Simulation summary

Within r²SCAN+rVV10, In4SiSb2Te (space group I-42m) is found to have a density ρ of 5.38 g/cm³, a formation energy with respect to competing phases of 45 meV atom⁻¹ and a cohesive energy of 3.09 eV atom⁻¹.

(SnO2)0.639(In2O3)0.272(Ga2O3)0.088 glass was studied in r²SCAN+rVV10 (remark: a learned potential made the glass), where its density ρ equals 6.591 g/cm³, its modulus of elasticity in tension equals 118 GPa, its cation coordination number (mean) equals 5.72, its bond length (mean) equals 2.091 angstrom and its formation energy per atom equals -1.80 eV atom⁻¹.